DFT results

r²SCAN predicts that BaCu8P4 (space group #87) (remark: without LO-TO splitting) has a highest zone-center phonon of 361 cm-1.
N12 predicts that GaAl3P2As2 (space group #160) (remark: without LO-TO splitting) has a highest zone-center phonon of 452 cm-1.
PBEsol gives AlHBr (space group C2/m) (on the lattice of InHBr) (remark: without LO-TO splitting) a highest zone-center phonon of 4148 cm-1.
MACE-MPA-0 (machine-learned potential) predicts that FeGe2SeTe2 (space group #12) (remark: without LO-TO splitting) has a highest zone-center phonon of 178 cm-1.